Computed values

glassy SnInAlOx (Sn:In:Al = 69:24:7) was studied in r2SCAN+rVV10 (remark: a learned potential made the glass; this method failed its lab check; its conductivities tend to be low), where its vibrational thermal conductivity at 600 K in the Allen–Feldman model equals 0.919 W/m-K.
amorphous Hf67Si26Zr7 oxide was studied in r2SCAN+rVV10 (remark: a learned potential made the glass; this method failed its lab check; its conductivities tend to be low), where its vibrational thermal conductivity at 600 K in the Allen–Feldman model equals 0.832 W/m-K.
glassy Al-Ca-Si-O-N (cation ratio Al:Ca:Si = 54:30:16, N/(N+O) = 0.38) was studied in r2SCAN+rVV10 (remark: a learned potential made the glass; this method failed its lab check; its conductivities tend to be low), where its vibrational thermal conductivity at 600 K in the Allen–Feldman model equals 1.29 W/m-K.
glassy Ge–Sb–Te (31 at.% Ge, 34 at.% Sb and 35 at.% Te) was studied in r2SCAN+rVV10 (remark: a learned potential made the glass; this method failed its lab check; its conductivities tend to be low), where its vibrational thermal conductivity at 600 K in the Allen–Feldman model equals 0.164 W/m-K.
glassy Si:H (28 at.% H, 2.260 g/cm3) was studied in r2SCAN+rVV10 (remark: a learned potential made the glass; this method failed its lab check; its conductivities tend to be low), where its vibrational thermal conductivity at 100 K in the Allen–Feldman model equals 0.368 W/m-K, its vibrational thermal conductivity at 150 K in the Allen–Feldman model equals 0.475 W/m-K, its vibrational thermal conductivity at 200 K in the Allen–Feldman model equals 0.540 W/m-K, its vibrational thermal conductivity at 250 K in the Allen–Feldman model equals 0.582 W/m-K, its vibrational thermal conductivity at 400 K in the Allen–Feldman model equals 0.641 W/m-K and its vibrational thermal conductivity at 500 K in the Allen–Feldman model equals 0.658 W/m-K.
amorphous Sn60In26Ga14 oxide was studied in r2SCAN+rVV10 (remark: a learned potential made the glass; this method failed its lab check; its conductivities tend to be low), where its vibrational thermal conductivity at 600 K in the Allen–Feldman model equals 0.939 W/m-K.
glassy tantalum lead oxide (Pb/(Ta+Pb) = 0.1) was studied in r2SCAN+rVV10 (remark: a learned potential made the glass; this method failed its lab check; its conductivities tend to be low), where its vibrational thermal conductivity at 600 K in the Allen–Feldman model equals 0.727 W/m-K.
amorphous Hf50Ba24Si18La8 oxynitride with 42% N was studied in r2SCAN+rVV10 (remark: a learned potential made the glass; this method failed its lab check; its conductivities tend to be low), where its vibrational thermal conductivity at 100 K in the Allen–Feldman model equals 0.320 W/m-K, its vibrational thermal conductivity at 150 K in the Allen–Feldman model equals 0.407 W/m-K, its vibrational thermal conductivity at 200 K in the Allen–Feldman model equals 0.472 W/m-K, its vibrational thermal conductivity at 250 K in the Allen–Feldman model equals 0.520 W/m-K, its vibrational thermal conductivity at 400 K in the Allen–Feldman model equals 0.600 W/m-K and its vibrational thermal conductivity at 500 K in the Allen–Feldman model equals 0.626 W/m-K.
Within r2SCAN+rVV10, glassy In–Se (12 at.% In and 88 at.% Se) (remark: a learned potential made the glass; this method failed its lab check; its conductivities tend to be low) is found to have a vibrational thermal conductivity at 100 K in the Allen–Feldman model of 0.125 W/m-K, a vibrational thermal conductivity at 150 K in the Allen–Feldman model of 0.131 W/m-K, a vibrational thermal conductivity at 200 K in the Allen–Feldman model of 0.133 W/m-K, a vibrational thermal conductivity at 250 K in the Allen–Feldman model of 0.134 W/m-K, a vibrational thermal conductivity at 400 K in the Allen–Feldman model of 0.135 W/m-K and a vibrational thermal conductivity at 500 K in the Allen–Feldman model of 0.136 W/m-K.
Within r2SCAN+rVV10, glassy Si–Te (23 at.% Si and 77 at.% Te) (remark: a learned potential made the glass; this method failed its lab check; its conductivities tend to be low) is found to have a vibrational thermal conductivity at 100 K in the Allen–Feldman model of 0.105 W/m-K, a vibrational thermal conductivity at 150 K in the Allen–Feldman model of 0.109 W/m-K, a vibrational thermal conductivity at 200 K in the Allen–Feldman model of 0.111 W/m-K, a vibrational thermal conductivity at 250 K in the Allen–Feldman model of 0.112 W/m-K, a vibrational thermal conductivity at 400 K in the Allen–Feldman model of 0.113 W/m-K and a vibrational thermal conductivity at 500 K in the Allen–Feldman model of 0.114 W/m-K.
Within r2SCAN+rVV10, amorphous Zr60Ti40 oxide (remark: a learned potential made the glass; this method failed its lab check; its conductivities tend to be low) is found to have a vibrational thermal conductivity at 600 K in the Allen–Feldman model of 1.25 W/m-K.
Within r2SCAN+rVV10, glassy AlZnInOx (Al:Zn:In = 40:34:26) (remark: a learned potential made the glass; this method failed its lab check; its conductivities tend to be low) is found to have a vibrational thermal conductivity at 600 K in the Allen–Feldman model of 0.960 W/m-K.
Within r2SCAN+rVV10, amorphous Ge31Sb7Se62 (remark: a learned potential made the glass; this method failed its lab check; its conductivities tend to be low) is found to have a vibrational thermal conductivity at 100 K in the Allen–Feldman model of 0.133 W/m-K, a vibrational thermal conductivity at 150 K in the Allen–Feldman model of 0.142 W/m-K, a vibrational thermal conductivity at 200 K in the Allen–Feldman model of 0.146 W/m-K, a vibrational thermal conductivity at 250 K in the Allen–Feldman model of 0.149 W/m-K, a vibrational thermal conductivity at 400 K in the Allen–Feldman model of 0.151 W/m-K and a vibrational thermal conductivity at 500 K in the Allen–Feldman model of 0.152 W/m-K.
Within r2SCAN+rVV10, glassy Ge–As–Te–S (11 at.% Ge, 30 at.% As, 43 at.% Te and 16 at.% S) (remark: a learned potential made the glass; this method failed its lab check; its conductivities tend to be low) is found to have a vibrational thermal conductivity at 600 K in the Allen–Feldman model of 0.131 W/m-K.
glassy Ge–Sb–Se (25 at.% Ge, 15 at.% Sb and 60 at.% Se) was studied in r2SCAN+rVV10 (remark: a learned potential made the glass; this method failed its lab check; its conductivities tend to be low), where its vibrational thermal conductivity at 100 K in the Allen–Feldman model equals 0.142 W/m-K, its vibrational thermal conductivity at 150 K in the Allen–Feldman model equals 0.151 W/m-K, its vibrational thermal conductivity at 200 K in the Allen–Feldman model equals 0.155 W/m-K, its vibrational thermal conductivity at 250 K in the Allen–Feldman model equals 0.157 W/m-K, its vibrational thermal conductivity at 400 K in the Allen–Feldman model equals 0.160 W/m-K and its vibrational thermal conductivity at 500 K in the Allen–Feldman model equals 0.160 W/m-K.
glassy AlNaSiZrOx (Al:Na:Si:Zr = 36:31:17:16) was studied in r2SCAN+rVV10 (remark: a learned potential made the glass; this method failed its lab check; its conductivities tend to be low), where its vibrational thermal conductivity at 100 K in the Allen–Feldman model equals 0.453 W/m-K, its vibrational thermal conductivity at 150 K in the Allen–Feldman model equals 0.619 W/m-K, its vibrational thermal conductivity at 200 K in the Allen–Feldman model equals 0.730 W/m-K, its vibrational thermal conductivity at 250 K in the Allen–Feldman model equals 0.808 W/m-K, its vibrational thermal conductivity at 400 K in the Allen–Feldman model equals 0.936 W/m-K and its vibrational thermal conductivity at 500 K in the Allen–Feldman model equals 0.979 W/m-K.